Simulation summary

Crystal; Symmetry; System; Method; Remark; Result
Rb2KVF6; C2/m; -; r2SCAN+U; -; hole mass (along b) 46 m_e
Al (111) [Fm-3m] on MoS2 (0001) [P63/mmc]; -; -; r2SCAN+rVV10; this method failed a lab check: work of separation; work of separation 0.478 J/m²
Al2Fe3Ge; P-3m1; double counting: fixed, bands: pbesol, kelvin: 600; PBEsol+DMFT at 600 K with a fixed double counting, paramagnetic; -; "paramagnet's gap by DMFT 0.0 eV; mass enhancement by DMFT 1.59; electronic heat capacity coefficient γ by DMFT, per formula unit 27.4 mJ/(mol K²); paramagnet's largest lasting local moment along one axis by DMFT 0.49 μB; largest instantaneous local moment along one axis by DMFT 1.74 μB"
FePt (001) [P4/mmm]/ZnCr2O4 (100) [Fd-3m] Schottky contact; -; -; r2SCAN+rVV10 with HSE06 band edges; this method failed a lab check: a barrier's change between two metals on one substrate; "electron barrier 2.24 eV; hole barrier 2.02 eV"
AuPt9Ni2; P4/mmm; -; r2SCAN + SOC; -; orbital moments (spins along a, Ni) 0.010 μB
Bi2In3Y3O14; C2; -; GGA-PBEsol; -; mean electron effective mass 0.27 m_e
C9H12ClCuN5O6; P-1; -; r2SCAN+rVV10; -; volume 9.9 Å³/atom
ScTiCu4Zn2; P4/mmm; -; r²SCAN; -; "shear modulus 49.1 GPa; Young's modulus 130 GPa; Poisson ratio 0.33; density 7.23 g/cm³; hydrostatic bulk modulus 127 GPa; universal anisotropy index 2.1"
CdMg3RbSb3; Pmm2; -; r²SCAN; -; r2SCAN gap without the coupling 1.03 eV
ScLi2AsSe4; P2/m; -; r²SCAN; -; "electron density of states mass 0.40 m_e; effective density of conduction states at 300 K 6.3e+18 per cm³; distance to the next conduction band 0.41 eV; hole mass 0.31 m_e; hole density of states mass 0.39 m_e; effective density of valence states at 300 K 6.2e+18 per cm³"
silicon-nitrogen glass (75 at.% Si and 25 at.% N, 2.651 g/cc); -; -; r2SCAN with HSE06's shift; "a learned potential made the glass; this method failed a lab check: refractive index"; refractive index at 633 nm 3.815
amorphous Ge49In20Se31; -; -; r2SCAN with HSE06's shift; a learned potential made the glass; refractive index at 1550 nm 4.365